Q: What does HSE12 give for the (110) surface of ZnCd2Se3 [Cmc2_1, No. 36] (8.2 Å film)?
A: The E_vac − E_VBM is 6.63 eV.

Task: estimate the DFT-LDA result for C8H12S4 [P-1] (at 1 GPa).
Answer: harmonic average of the effective mass of holes over crystal directions 1.912 mₑ

Q: What does r2SCAN+rVV10 shifted to the HSE06 gap give for C7H11MnN2O4P [P2_1, No. 4]?
A: The refractive index n along [010] at λ = 589 nm is 1.67, the real part of the refractive index at 589 nm with the electric field 15° off the a axis is 1.67 and the n (λ = 589 nm, E at 14° to c) is 1.74.

Q: What does r2SCAN meta-GGA give for InPd2Hf2Sb [I-42d, No. 122]?
A: The elastic modulus c11 is 198 GPa, the elastic modulus c12 is 99.5 GPa, the elastic modulus c13 is 99.5 GPa, the elastic modulus c33 is 193 GPa, the elastic modulus c44 is 69.7 GPa and the elastic modulus c66 is 69.3 GPa.

Q: What does r2SCAN+rVV10 give for NbU3Sb5 [P6_3/mcm, No. 193]?
A: The DOS(EF) is 0.60 per eV per atom.

Task: estimate the r2SCAN meta-GGA result for ordered Mg1.5Zn0.5Ag3 [P2_1/m, No. 11].
Answer: DOS(EF) 0.27 per eV per atom

Q: What does r2SCAN+rVV10 with HSE06 band edges give for InF3(01-12) with a HfO2(011) [Pbca] overlayer?
A: The Ev(film) - Ev(substrate) is 2.50 eV and the Ec(film) - Ec(substrate) is 2.07 eV.

Q: What does HSE06 hybrid DFT give for Au vacancy in Y3Au3Sb4 [I-43d]?
A: The E(0/−) - E_VBM is 0.01 eV and the E_CBM - E(0/−) is 0.96 eV.

Task: estimate the r2SCAN+rVV10 shifted to the HSE06 gap result for NbRb2I5Br [I4mm, No. 107].
Answer: RI (long-wavelength limit) 2.19, electronic part of the relative permittivity (εel) 4.81, n(589 nm) 2.60, Δn (long-wavelength limit) 0.167, Δn at 589 nm 0.541 and threshold energy for direct absorption of 1 per micrometer 1.99 eV

Task: estimate the r2SCAN meta-GGA result for La2MnPt4Ge3 [P-4m2].
Answer: heat of formation -1.00 eV/atom

Task: estimate the r2SCAN meta-GGA result for Fe2LaSi2 [I4/mmm, No. 139] (remark: without LO-TO splitting).
Answer: highest optical phonon frequency at Γ 428 1/cm

Task: estimate the r2SCAN + SOC result for InHg2AgS4 [I-42m, No. 121] (remark: The undoped crystal's own electrons and holes change the coefficient by 10 μV/K or more up to 10¹⁹ per cm³ at 600 K and up to 10²⁰ at 900 K, and the second set's often at heavier doping and lower temperature too. Those values, of which some even have their sign reversed, hang on the gap, and on giving electrons and holes the same relaxation time. r2SCAN usually makes a gap too narrow. HSE06 gives these bands a gap of 0.90 eV).
Answer: intrinsic thermopower at 300 K -338 μV/K, intrinsic thermopower at 600 K -171 μV/K and intrinsic thermopower at 900 K -121 μV/K

Task: estimate the r2SCAN with HSE06 band edges result for substitutional Ni on the Li site in AlLiSi2O6 [C2/c, No. 15] (in the growth that favours it most) (remark: further charges may be stable).
Answer: formation energy (EF = Eg/2) 1.09 eV

Task: estimate the r2SCAN meta-GGA result for BeCu2SiS4 [I-42m, No. 121].
Answer: number of 3d electrons per copper atom in filled states 9.8, centroid of the occupied Cu 3d PDOS (E_VBM = 0) -2.02 eV, number of 3p electrons per silicon atom in filled states 2.2, number of 3p electrons per sulfur atom in filled states 4.7 and centroid of the occupied S 3p PDOS (E_VBM = 0) -4.61 eV

Q: What does r2SCAN meta-GGA give for the (001) surface of BaS2O7 [P-1] (ending in half a plane of Ba over 3 O)?
A: The outward displacement of the outermost Ba atoms relative to the slab centre is -0.92 Å.

Task: estimate the r2SCAN+rVV10 result for GaAgAt4 [I-4, No. 82].
Answer: zz component of the At electric-field-gradient tensor in its principal axis system 116 ×10²¹ V/m² and asymmetry parameter η of the At EFG tensor 0.60

Q: What does r2SCAN + SOC give for ordered Mg0.5Hg0.5S [P3m1, No. 156] (remark: The undoped crystal's own electrons and holes change the coefficient by 10 μV/K or more up to 10¹⁸ per cm³ at 900 K, and the second set's often at heavier doping and lower temperature too. Those values hang on the gap, and on giving electrons and holes the same relaxation time. r2SCAN usually makes a gap too narrow. HSE06 gives these bands a gap of 1.72 eV)?
A: The intrinsic σ/τ at 600 K is 9.3e-05 ×10¹⁸ per Ω m s and the intrinsic σ/τ at 900 K is 0.0066 ×10¹⁸ per Ω m s.

Q: What does r2SCAN meta-GGA give for Al9Fe3Si [P6_3/mmc, No. 194]?
A: The ħω_p is 2.34 eV, the root-mean-square Fermi velocity is 2.61 ×10⁵ m/s, the product of electrical resistivity ρ and carrier mean free path λ is 27.1 ×10⁻¹⁶ Ω m², the ωp,min is 2.19 eV, the maximum plasma frequency is 2.41 eV and the ρλ product along the best axis is 26.9 ×10⁻¹⁶ Ω m².

Q: What does r2SCAN meta-GGA give for CaLa2Ni8Pt [R-3m]?
A: The zz component of the Ca electric-field-gradient tensor in its principal axis system is 3.86 ×10²¹ V/m², the asymmetry parameter η of the Ca EFG tensor is 0.00, the magnitude of the Ca quadrupole coupling constant is 3.81 MHz, the highest NQR transition frequency for Ca is 0.815 MHz, the zz component of the La electric-field-gradient tensor in its principal axis system is 2.49 ×10²¹ V/m² and the asymmetry parameter η of the La EFG tensor is 0.00.

Q: What does r2SCAN+rVV10 give for glassy 43.9Al2O3·24.5MgO·20.1GeO2·11.5SiO2 (remark: a learned potential made the glass)?
A: The optical relative permittivity ε_opt is 2.80 and the total static dielectric constant is 8.25.

Task: estimate the r2SCAN meta-GGA result for IrMgBiO6 [P-31c, No. 163].
Answer: ∂Eg/∂p -7.4 meV/GPa, computed V(dE_g/dV) 0.81 eV, computed logarithmic volume derivative of the minimum direct bandgap 0.64 eV, d ln M/d ln V 0.32 and K 109 GPa

Q: What does PET-OMat-S (machine-learned potential) give for InNdOSe2 [P4/nmm, No. 129] (at 3 GPa)?
A: The cell volume per atom is 21.9 Å³ per atom.

Q: What does r2SCAN+rVV10 give for the (10-12) surface of CaAl2Si2-type BaCd2As2 [P-3m1] (ending in As over Cd)?
A: The outward displacement of the outermost As atoms relative to the slab centre is -0.01 Å.

Task: estimate the r2SCAN meta-GGA result for GaMn5 [Cmmm, No. 65] (remark: doubtful).
Answer: average DOS within approximately ±0.2 eV of the Fermi level 0.841 states/eV per atom, spin polarization near EF 24.14 % and largest single-site spin moment (m_max) 3.105 μB

Q: What does r2SCAN meta-GGA give for Al3Y2Si2 [C2/m, No. 12]?
A: The real part ε1 of the complex permittivity for 633 nm light is 4.2 and the imaginary part of the dielectric function at 633 nm is 28.

Task: estimate the r2SCAN+rVV10 and PBEsol result for Pr2Br5 [P21/m].
Answer: static k value 10.2

Task: estimate the r2SCAN meta-GGA result for the (010) surface of Zn5Pd [Amm2, No. 38] (8.4 Å film).
Answer: average DOS within approximately ±0.2 eV of the Fermi level 0.298 states/eV per atom

Task: estimate the r2SCAN meta-GGA result for NiCoBaAs2 [I-4m2, No. 119].
Answer: zz component of the Ba electric-field-gradient tensor in its principal axis system -6.68 ×10²¹ V/m², asymmetry parameter η of the Ba EFG tensor 0.01, magnitude of the Ba quadrupole coupling constant 38.1 MHz, highest NQR transition frequency for Ba 19.0 MHz, zz component of the Co electric-field-gradient tensor in its principal axis system -1.93 ×10²¹ V/m² and asymmetry parameter η of the Co EFG tensor 0.01

Q: What does r2SCAN+U+rVV10 give for MoBr3 [P63/mcm]?
A: The average phonon frequency of the Mo atoms is 175 1/cm and the average phonon frequency of the Br atoms is 121 1/cm.

Task: estimate the r2SCAN+rVV10 result for Tl4HgF4 [I4/m].
Answer: average QTAIM charge of Tl 0.79 e, average QTAIM charge of Hg 0.02 e and average QTAIM charge of F -0.79 e

Task: estimate the SCAN+rVV10 result for Fe2CuAuO4 [P-6m2, No. 187] (-2.4% biaxial strain in the (0001) plane).
Answer: average DOS within approximately ±0.2 eV of the Fermi level 0.341 states/eV per atom, spin polarization near EF -55.72 %, largest single-site spin moment (m_max) 4.059 μB, strain-induced change in total energy 12.20 meV/atom and mean in-plane stress (negative in compression) -6.654 GPa

Task: estimate the SOGGA result for AlZnTa2 [I4/mmm, No. 139] (on the lattice of Ta2AuAl).
Answer: average DOS within approximately ±0.2 eV of the Fermi level 0.465 states/eV per atom, free-carrier plasma energy averaged over all directions 5.672 eV, Drude ħω_p (ab-plane component) 6.254 eV, ρ × λ (directional average) 10.71 10⁻¹⁶ Ω m² and ρ0λ within the basal plane 9.256 10⁻¹⁶ Ω m²